ScZrS3 in P21/m
functional: DFT (r2SCAN)
energy of formation: -1.96 eV/atom

Ga$_{2}$Li$_{2}$YCa in P$\bar{3}$m1, trigonal
functional: PET-OMat-S (machine-learned potential)
energy of formation: -0.35 eV/atom

PbMg$_{2}$SrGe in I4mm, tetragonal
functional: DFT-PBEsol
energy of formation: -0.40 eV/atom

Nb$_{2}$Ti$_{2}$C$_{3}$ in C2/m, monoclinic
functional: DFT-PBEsol
energy of formation: -0.79 eV/atom

Al$_{3}$Au$_{2}$Ba in C2/m, monoclinic
functional: MS0
remark: doubtful: it includes the strain energy of another functional's geometry
energy of formation: -0.65 eV/atom

Ni$_{5}$Mg$_{2}$Si$_{4}$ in Fmmm, orthorhombic
functional: DFT (r2SCAN)
energy of formation: -0.39 eV/atom

MoZn$_{2}$CdN$_{4}$ in Pmn2$_{1}$, orthorhombic
functional: DFT (r2SCAN)
energy of formation: -0.26 eV/atom

Zr$_{2}$CeGeO$_{8}$ in I$\bar{4}$2m, tetragonal
functional: DFT (r2SCAN)
energy of formation: -3.23 eV/atom

Ni4AuSe8 in F-43m
functional: DFT (r2SCAN)
energy of formation: -0.26 eV/atom

Ga$_{2}$Cu$_{4}$Pt$_{5}$Ni in C2/m, monoclinic
functional: BEEF-vdW
energy of formation: -0.33 eV/atom

LaSc2Te4 in Cmcm
functional: r²SCAN+rVV10
energy of formation: -1.57 eV/atom

Ba$_{4}$Sb$_{2}$O$_{9}$ in P6$_{3}$/m, hexagonal
functional: DFT (r2SCAN)
energy of formation: -2.48 eV/atom

C16H10O6 in P21/c
functional: r²SCAN+rVV10
energy of formation: -0.35 eV/atom

Ca3PbO5 in P-43m
functional: DFT-PBEsol
energy of formation: -2.11 eV/atom

BaS$_{2}$H$_{2}$ in P$\bar{3}$m1, trigonal
functional: r²SCAN+rVV10
energy of formation: -1.06 eV/atom

Au$_{5}$Ta in Cmmm, orthorhombic
functional: MACE-MPA-0 (machine-learned potential)
remark: doubtful: it relaxed to a cell whose proportions differ from the given one's by over 8%
energy of formation: 0.06 eV/atom

CuP2MoSe6 in C2/m
functional: optPBE-vdW
remark: doubtful: it includes the strain energy of another functional's geometry
energy of formation: -0.08 eV/atom

Ga$_{2}$MnBaGe in P4/mmm, tetragonal
functional: hybrid DFT (HSE06)
energy of formation: 0.03 eV/atom

BaNiO3-type TiBaSe$_{3}$
functional: r²SCAN+rVV10
energy of formation: -1.77 eV/atom

Nb3B3C in Cmcm
functional: DFT (r2SCAN)
energy of formation: -0.78 eV/atom

HgZnBeTe$_{3}$ in Cc, monoclinic
functional: DFT-PBEsol
energy of formation: -0.28 eV/atom

BiInTe in P-3m1
functional: hybrid DFT (HSE06)
energy of formation: -0.28 eV/atom

Al$_{7}$Cu$_{4}$Mg$_{3}$ in C2/m, monoclinic
functional: DFT (r2SCAN)
energy of formation: -0.13 eV/atom

Cu$_{2}$Ru$_{3}$AlCo$_{2}$ in I4mm, tetragonal
functional: DFT (r2SCAN)
energy of formation: 0.06 eV/atom